First-principles data

At the rigid-ion Morse (force field) level, Zr$_{6}$Sr$_{5}$BaO$_{18}$ (space group #187) shows a volume of the unit cell of 456.9 Å³ and a number of formula units Z of 1.
At the DFT-r2SCAN level, Pd2AgSn2 (space group P-3m1) shows a volume of the unit cell (5 atoms) of 98.35 Å³.
At the DFT-r2SCAN level, Fe$_{2}$NaCs$_{2}$S$_{4}$ (space group #5) shows a volume of the unit cell of 506.0 Å³ and a number of atoms in the cell of 18.
At the SCAN level, orthorhombic GeSe shows a volume of the unit cell of 194.3 Å³, a number of atoms in the cell of 8 and a volume per atom of 24.29 Å³.
At the DFT-HSE06 level, NbLiO$_{3}$ (space group #33) shows a volume of the unit cell of 215.8 Å³ and a number of formula units Z of 4.
According to DFT-r2SCAN, CrAuO$_{2}$ (space group #194) (remark: not the ground state) has a volume of the unit cell (Z = 2) of 96.12 Å³.
At the DFT-r2SCAN level, Sn$_{4}$Ag$_{3}$RhSr$_{2}$ (space group #115) shows a volume of the unit cell of 247.3 Å³, a number of atoms in the cell of 10 and a volume per atom of 24.73 Å³.
At the rev-vdW-DF2 level, chalcopyrite ZnSiP$_{2}$ (space group #122) shows a volume of the unit cell of 305.6 Å³, a number of atoms in the cell of 16 and a volume per atom of 19.10 Å³.